{"formula": "rock salt GdBi", "case": "155Gd Mössbauer spectrum", "xc": "r2SCAN+rVV10", "isomer shift against a source in SmPd3 (Gd) [mm/s]": 0.57, "quadrupole coupling (Gd) [mm/s]": -0.10, "field gradient Vzz (Gd) [×10²¹ V/m²]": -0.24, "field gradient's asymmetry (Gd)": 0.00}